[r2SCAN] Ge₁₃SiC₂ (Cm), -1% [001] uniaxial strain: lattice constant a = 25.73 angstrom, unit-cell edge length b = 3.823 angstrom, unit-cell parameter c = 6.528 angstrom, density = 5.320 g cm⁻³, mean NN distance = 2.234 angstrom, d_min(Si–first shell) = 2.333 angstrom
[r2SCAN] La5GeSe4 (I4/m): lattice constant a = 9.734 angstrom, unit-cell parameter c = 6.140 angstrom